B1 InN, Na at the In position, site fraction 1/16 / r2SCAN+D3(BJ) / theoretical widest gap in the density of states around E<sub>F</sub>: 0.527 eV / theoretical occupied-unoccupied gap: 0.000 eV; vs experiment: undoped InN (wurtzite, P63mc): band gap = 0.7 eV (298 K, approximate)
Ba1 S5 Sn2 [Pccn], based on the r²SCAN-rVV10 crystal structure / mTASK / theoretical minimum direct energy gap: 2.80 eV
Ag2 Cd1 Ge1 Se1 Te3(010) slab [Cm], 13.3 Å thick film / PBEsol / surface ionisation energy: 5.13 eV
HgZnTeS [R3m] / r2SCAN+rVV10 / magnetic moment per atom: 0.00 μB/atom
Cr2 Cu1 Ni9 [P4/mmm] / r2SCAN with spin–orbit coupling / magnetocrystalline anisotropy coefficient: 0.10 MJ/m³ / magnetic anisotropy ΔE: 0.028 meV per magnetic atom / spin-only magnetisation: 0.30 T
As3 Ca1 [C2/m] / r2SCAN / lowest ω<sub>opt</sub>(Γ) (< 0 if imaginary): 37.24 cm^-1
Ag4 Ba2 Ge3 Sn1 [P-4m2] / r2SCAN / ρ: 7.21 g/cm3
In1 Mg3 Ni2 [Fd-3m] / r2SCAN / magnitude of e²qQ/h at the Ni site: 7.19 MHz / Ni NQR frequency ν<sub>NQR</sub> (highest line): 3.59 MHz / principal EFG component V<sub>zz</sub> at the In site: -10.6 ×10²¹ V/m² / asymmetry parameter of the electric field gradient at In: 0.00 / magnitude of e²qQ/h at the In site: 197 MHz / In NQR frequency ν<sub>NQR</sub> (highest line): 32.9 MHz
N1 Ta1 W1 [P4/nmm] / r2SCAN / volume: 12.4 Å³/atom
Ag1 Ga1 Hg2 S1 Se3 [Cm] / r2SCAN / volume: 26.2 Å³/atom
As1 Ru1 Te1 [P2<sub>1</sub>/c] / r2SCAN / average on-site force constant of Ru: 283 N/m / average on-site force constant of As: 206 N/m / average on-site force constant of Te: 187 N/m
Sr2ScRuO6 [C2/m] / r2SCAN / bulk/shear modulus ratio: 2.45 / longitudinal sound velocity v<sub>L</sub>: 6.84 km/s / sound velocity v<sub>T</sub> (shear mode): 3.52 km/s / mean sound velocity v<sub>m</sub>: 3.94 km/s / Debye temperature (Θ<sub>D</sub>): 503 K / minimum lattice thermal conductivity: 1.4 W/(m·K)
D019 Fe<sub>3</sub>Ga(10-11) slab, terminated by 2 Fe over FeGa / r2SCAN / Fe surface-atom displacement along the outward normal, referenced to the slab center: -0.18 angstrom
Ba6 Co4 O15 Y2 [P2/c] / r2SCAN+U and PBEsol+U / vibrational frequency with the highest IR intensity: 577 cm^-1 / absolute infrared intensity of the most intense band: 2572 km/mol / ΣI_IR: 22700 km/mol / highest polar LO phonon frequency: 733 cm^-1
LaCuSe2 [P21/c] / r2SCAN+rVV10 / magnitude of e²qQ/h at the Cu site: 6.36 MHz / Cu NQR frequency ν<sub>NQR</sub> (highest line): 3.18 MHz
Pd2 Pt5 Ti1 [Pbam] / r2SCAN / density of electronic states at ε<sub>F</sub>: 0.82 per eV per atom
cubic KZnF<sub>3</sub>, mobile holes (h⁺) / HSE06 with spin–orbit coupling / thermopower at 300 K for a doping level of 1e+18 cm⁻³: 718 μV K⁻¹ / thermopower at 300 K for a doping level of 1e+19 cm⁻³: 520 μV K⁻¹ / thermopower at 300 K for a doping level of 1e+20 cm⁻³: 321 μV K⁻¹ / thermopower at 300 K for a doping level of 1e+21 cm⁻³: 125 μV K⁻¹
F6 Hf1 Li2 [P-31m], Li vacancy / r2SCAN with HSE06 band edges / ZPL of the conduction-band-to-defect transition (initial charge state 0): 8.55 eV / E<sub>rel</sub> (e⁻ capture at q = 0): 2.78 eV / average phonon energy ⟨ħω⟩ for electron trapping at a defect of charge 0: 54 meV / HR factor S, lower limit (e⁻ capture, charge state 0): 51.3 / classical activation energy for non-radiative electron capture by a centre of charge 0: 2.99 eV / emission maximum assuming radiative electron capture by a center of charge 0: 5.77 eV
Ir1 K3 Li1 O4 [C2/c] / r2SCAN / cohesive energy with SOC: 3.95 eV atom⁻¹
antiperovskite Ca<sub>3</sub>SnO, Er at the Ca position, at the defect's most favorable μ limit / r2SCAN with HSE06 band edges / formation energy for E<sub>F</sub> in the middle of the band gap: 0.10 eV
As2 Ba2 Fe1 [Ibam] / r2SCAN+rVV10 / mean Bader effective charge Q<sub>B</sub> of Ba: 1.28 e / mean Bader effective charge Q<sub>B</sub> of Fe: 0.53 e / mean Bader effective charge Q<sub>B</sub> of As: -1.54 e
Ba1 Rh5 Si3 [Cmcm] / r2SCAN / ε<sub>1</sub> at 633 nm: -1.6 / ε″(633 nm): 20
glassy Hf<sub>0.79</sub>Zr<sub>0.11</sub>Lu<sub>0.1</sub>O<sub>1.95</sub> / r2SCAN+rVV10 (remark: a learned potential made the glass; this method failed its lab check; its conductivities tend to be low) / Allen-Feldman thermal conductivity at 600 K: 0.998 W/(m·K)
Al2 N3 Sc1 [I-4m2], P = 5 GPa / r2SCAN / lowest ω<sub>opt</sub>(Γ) (< 0 if imaginary): 214.6 cm^-1 / Tr(κ<sub>L</sub>)/3 at 300 K: 102.8 W/(m·K) / κ<sub>L</sub> perpendicular to c at 300 K: 129.3 W/(m·K) / lattice thermal conductivity (κ<sub>xx</sub> + κ<sub>yy</sub> + κ<sub>zz</sub>)/3 at 300 K with one isotope per element: 102.8 W/(m·K)
Cr2 Ir1 Ru5 [I4/mmm] / PBEsol (remark: not the ground state; doubtful) / ΔH<sub>f</sub>: 0.03 eV atom⁻¹
Ir1 Pd5 Zr6 [Immm] / r2SCAN / unscreened plasma energy of the conduction electrons: 4.08 eV / minimum principal-axis bare plasma energy ħω_p,min: 3.29 eV / lowest plasmon energy: 11.69 eV / quasi-static Q<sub>LSPR</sub> (−ε<sub>1</sub>/ε<sub>2</sub>) at 633 nm: 0.76 / solar absorptance at zero transmittance: 36 % / visible transmittance T<sub>vis</sub> at a film thickness of 10 nm: 40 %
La1 Mg2(10-10) slab [P6<sub>3</sub>/mmc], terminated by La<sub>2</sub>Mg over 2 Mg / r2SCAN / surface energy σ: 0.82 J m-2
S1 Se3 Sn3 [P2<sub>1</sub>/m], two-dimensional (2D) nanosheet, 2 ML / LDA / surface ionisation energy: 5.03 eV
Cl6 Cs1 Na1 Np1 [P-31c] / r2SCAN+U / principal EFG component V<sub>zz</sub> at the Cs site: -3.85 ×10²¹ V/m² / asymmetry parameter of the electric field gradient at Cs: 0.00 / magnitude of e²qQ/h at the Cs site: 0.320 MHz / Cs NQR frequency ν<sub>NQR</sub> (highest line): 0.068 MHz / principal EFG component V<sub>zz</sub> at the Na site: 0.127 ×10²¹ V/m² / asymmetry parameter of the electric field gradient at Na: 0.00
Sb2 Sc5 [Cmcm] / r2SCAN / magnetic moment per atom: 0.06 μB/atom
C<sub>23</sub>H<sub>29</sub>O<sub>4</sub>P [P1] / r2SCAN+rVV10 / bulk modulus B: 10 GPa
SnSi2Ge2 [Cm] / r2SCAN / volume: 23.8 Å³/atom